First-principles data

Crystal	Symmetry	System	Method	Remark	Result
Sc₂Te₃	P2₁/m, no. 11	hole carriers	HSE06 + SOC	-	Seebeck coefficient at 900 K (doping 1e+18 per cm³) 143 μV/K; Seebeck coefficient at 900 K (doping 1e+19 per cm³) 306 μV/K; Seebeck coefficient at 900 K (doping 1e+20 per cm³) 176 μV/K
AlSiTe3	P-31m	electrons	HSE06 + SOC	-	Seebeck coefficient at 900 K (doping 1e+18 per cm³) -667 μV/K; Seebeck coefficient at 900 K (doping 1e+19 per cm³) -469 μV/K; Seebeck coefficient at 900 K (doping 1e+20 per cm³) -277 μV/K; Seebeck coefficient at 900 K (doping 1e+21 per cm³) -113 μV/K
Cu2Nb8O21	C2/m	holes	r²SCAN + SOC	The undoped crystal's own electrons and holes change the coefficient by 10 μV/K or more up to 10¹⁸ per cm³ at 600 K and up to 10¹⁹ at 900 K, and the second set's often at heavier doping and lower temperature too. Those values, of which some even have their sign reversed, hang on the gap, and on giving electrons and holes the same relaxation time. r2SCAN usually makes a gap too narrow. HSE06 gives these bands a gap of 2.09 eV; The holes are so heavy that they may hop rather than move in bands, which the calculation assumes	Seebeck coefficient at 900 K (doping 1e+18 per cm³) -280 μV/K; Seebeck coefficient at 900 K (doping 1e+19 per cm³) 308 μV/K; Seebeck coefficient at 900 K (doping 1e+20 per cm³) 405 μV/K; Seebeck coefficient at 900 K (doping 1e+21 per cm³) 205 μV/K
Cu₂O	Cmcm, no. 63	electrons as charge carriers	HSE06 + SOC	-	Seebeck coefficient at 900 K (doping 1e+18 per cm³) -652 μV/K; Seebeck coefficient at 900 K (doping 1e+19 per cm³) -454 μV/K; Seebeck coefficient at 900 K (doping 1e+20 per cm³) -259 μV/K; Seebeck coefficient at 900 K (doping 1e+21 per cm³) -90 μV/K
tetragonal TaO(PO₄)	-	electrons as charge carriers	HSE06 + SOC	-	Seebeck coefficient at 900 K (doping 1e+18 per cm³) -816 μV/K; Seebeck coefficient at 900 K (doping 1e+19 per cm³) -618 μV/K; Seebeck coefficient at 900 K (doping 1e+20 per cm³) -420 μV/K; Seebeck coefficient at 900 K (doping 1e+21 per cm³) -229 μV/K
AgInTeSe	I212121	electrons	HSE06 + SOC	-	Seebeck coefficient at 900 K (doping 1e+18 per cm³) -341 μV/K; Seebeck coefficient at 900 K (doping 1e+19 per cm³) -168 μV/K; Seebeck coefficient at 900 K (doping 1e+20 per cm³) -63 μV/K
ilmenite-type ZnSiO3	R-3	holes	r²SCAN + SOC	-	Seebeck coefficient at 900 K (doping 1e+18 per cm³) 919 μV/K; Seebeck coefficient at 900 K (doping 1e+19 per cm³) 721 μV/K; Seebeck coefficient at 900 K (doping 1e+20 per cm³) 522 μV/K; Seebeck coefficient at 900 K (doping 1e+21 per cm³) 324 μV/K
Ag₂SO₄	I-42m, no. 121	electrons as charge carriers	HSE06 + SOC	-	Seebeck coefficient at 900 K (doping 1e+18 per cm³) -550 μV/K; Seebeck coefficient at 900 K (doping 1e+19 per cm³) -353 μV/K; Seebeck coefficient at 900 K (doping 1e+20 per cm³) -169 μV/K
Ba9Ge4O	I4/m	electrons	HSE06 + SOC	-	Seebeck coefficient at 900 K (doping 1e+18 per cm³) -202 μV/K; Seebeck coefficient at 900 K (doping 1e+19 per cm³) -242 μV/K; Seebeck coefficient at 900 K (doping 1e+20 per cm³) -206 μV/K; Seebeck coefficient at 900 K (doping 1e+21 per cm³) -78 μV/K
Ba₃Y₂WO₉	P-3m1, no. 164	electrons as charge carriers	HSE06 + SOC	-	Seebeck coefficient at 900 K (doping 1e+18 per cm³) -768 μV/K; Seebeck coefficient at 900 K (doping 1e+19 per cm³) -570 μV/K; Seebeck coefficient at 900 K (doping 1e+20 per cm³) -373 μV/K; Seebeck coefficient at 900 K (doping 1e+21 per cm³) -179 μV/K
MgGe2O5	P-1	holes	HSE06 + SOC	-	Seebeck coefficient at 900 K (doping 1e+18 per cm³) 822 μV/K; Seebeck coefficient at 900 K (doping 1e+19 per cm³) 623 μV/K; Seebeck coefficient at 900 K (doping 1e+20 per cm³) 425 μV/K; Seebeck coefficient at 900 K (doping 1e+21 per cm³) 230 μV/K
L12 ZrPt₃	-	hole carriers	r²SCAN + SOC	The undoped crystal's own electrons and holes change the coefficient by 10 μV/K or more up to 10²⁰ per cm³ at 300 K, up to 10²⁰ at 600 K and up to 10²⁰ at 900 K, and the second set's often at heavier doping and lower temperature too. Those values, of which some even have their sign reversed, hang on the overlap, and on giving electrons and holes the same relaxation time. HSE06 gives these bands no gap	Seebeck coefficient at 900 K (doping 1e+18 per cm³) -24 μV/K; Seebeck coefficient at 900 K (doping 1e+19 per cm³) -23 μV/K; Seebeck coefficient at 900 K (doping 1e+20 per cm³) -21 μV/K; Seebeck coefficient at 900 K (doping 1e+21 per cm³) 9 μV/K
LuBiO₂	R-3m, no. 166	hole carriers	r²SCAN + SOC	The undoped crystal's own electrons and holes change the coefficient by 10 μV/K or more up to 10²¹ per cm³ at 300 K, up to 10²¹ at 600 K and up to 10²¹ at 900 K, and the second set's often at heavier doping and lower temperature too. Those values, of which some even have their sign reversed, hang on the overlap, and on giving electrons and holes the same relaxation time. r2SCAN can close a real gap. HSE06 gives these bands no gap	Seebeck coefficient at 900 K (doping 1e+18 per cm³) -2 μV/K; Seebeck coefficient at 900 K (doping 1e+19 per cm³) -2 μV/K; Seebeck coefficient at 900 K (doping 1e+20 per cm³) -2 μV/K; Seebeck coefficient at 900 K (doping 1e+21 per cm³) -3 μV/K
Pd₃P₂Se₆S₂	P-3m1, no. 164	hole carriers	r²SCAN + SOC	The undoped crystal's own electrons and holes change the coefficient by 10 μV/K or more up to 10¹⁸ per cm³ at 900 K, and the second set's often at heavier doping and lower temperature too. Those values hang on the gap, and on giving electrons and holes the same relaxation time. r2SCAN usually makes a gap too narrow. HSE06 gives these bands a gap of 2.07 eV	Seebeck coefficient at 900 K (doping 1e+18 per cm³) 720 μV/K; Seebeck coefficient at 900 K (doping 1e+19 per cm³) 550 μV/K; Seebeck coefficient at 900 K (doping 1e+20 per cm³) 354 μV/K; Seebeck coefficient at 900 K (doping 1e+21 per cm³) 170 μV/K
BaCu4S3	Cmcm	electrons	HSE06 + SOC	-	Seebeck coefficient at 900 K (doping 1e+18 per cm³) -479 μV/K; Seebeck coefficient at 900 K (doping 1e+19 per cm³) -317 μV/K; Seebeck coefficient at 900 K (doping 1e+20 per cm³) -143 μV/K
MgGa₂TiO₆	R3, no. 146	electrons as charge carriers	r²SCAN + SOC	-	Seebeck coefficient at 900 K (doping 1e+18 per cm³) -878 μV/K; Seebeck coefficient at 900 K (doping 1e+19 per cm³) -679 μV/K; Seebeck coefficient at 900 K (doping 1e+20 per cm³) -481 μV/K; Seebeck coefficient at 900 K (doping 1e+21 per cm³) -282 μV/K
WMoO6	Amm2	electrons	r²SCAN + SOC	-	Seebeck coefficient at 900 K (doping 1e+18 per cm³) -704 μV/K; Seebeck coefficient at 900 K (doping 1e+19 per cm³) -506 μV/K; Seebeck coefficient at 900 K (doping 1e+20 per cm³) -310 μV/K; Seebeck coefficient at 900 K (doping 1e+21 per cm³) -124 μV/K
SrTiO3	R-3c	electrons	r²SCAN + SOC	-	Seebeck coefficient at 900 K (doping 1e+18 per cm³) -761 μV/K; Seebeck coefficient at 900 K (doping 1e+19 per cm³) -563 μV/K; Seebeck coefficient at 900 K (doping 1e+20 per cm³) -366 μV/K; Seebeck coefficient at 900 K (doping 1e+21 per cm³) -176 μV/K
Li₂ZnSn	Fm-3m, no. 225	electrons as charge carriers	HSE06 + SOC	-	Seebeck coefficient at 900 K (doping 1e+18 per cm³) 5 μV/K; Seebeck coefficient at 900 K (doping 1e+19 per cm³) 5 μV/K; Seebeck coefficient at 900 K (doping 1e+20 per cm³) 5 μV/K; Seebeck coefficient at 900 K (doping 1e+21 per cm³) 5 μV/K
Y₂P₄O₁₃	C222₁, no. 20	electrons as charge carriers	HSE06 + SOC	-	Seebeck coefficient at 900 K (doping 1e+18 per cm³) -559 μV/K; Seebeck coefficient at 900 K (doping 1e+19 per cm³) -362 μV/K; Seebeck coefficient at 900 K (doping 1e+20 per cm³) -174 μV/K; Seebeck coefficient at 900 K (doping 1e+21 per cm³) -35 μV/K
Bi₂O₃	P-42₁c, no. 114	hole carriers	r²SCAN + SOC	The holes are so heavy that they may hop rather than move in bands, which the calculation assumes	Seebeck coefficient at 900 K (doping 1e+18 per cm³) 857 μV/K; Seebeck coefficient at 900 K (doping 1e+19 per cm³) 658 μV/K; Seebeck coefficient at 900 K (doping 1e+20 per cm³) 460 μV/K; Seebeck coefficient at 900 K (doping 1e+21 per cm³) 262 μV/K
olivine-type LiScGeO₄	-	hole carriers	r²SCAN + SOC	-	Seebeck coefficient at 900 K (doping 1e+18 per cm³) 817 μV/K; Seebeck coefficient at 900 K (doping 1e+19 per cm³) 619 μV/K; Seebeck coefficient at 900 K (doping 1e+20 per cm³) 420 μV/K; Seebeck coefficient at 900 K (doping 1e+21 per cm³) 224 μV/K
SmCuPb	P6₃mc, no. 186	electrons as charge carriers	hybrid DFT (HSE06)	-	Seebeck coefficient at 900 K (doping 1e+18 per cm³) -27 μV/K; Seebeck coefficient at 900 K (doping 1e+19 per cm³) -27 μV/K; Seebeck coefficient at 900 K (doping 1e+20 per cm³) -29 μV/K; Seebeck coefficient at 900 K (doping 1e+21 per cm³) -37 μV/K
Sn₂OF₂	C2/m, no. 12	electrons as charge carriers	r²SCAN + SOC	-	Seebeck coefficient at 900 K (doping 1e+18 per cm³) -687 μV/K; Seebeck coefficient at 900 K (doping 1e+19 per cm³) -490 μV/K; Seebeck coefficient at 900 K (doping 1e+20 per cm³) -299 μV/K; Seebeck coefficient at 900 K (doping 1e+21 per cm³) -137 μV/K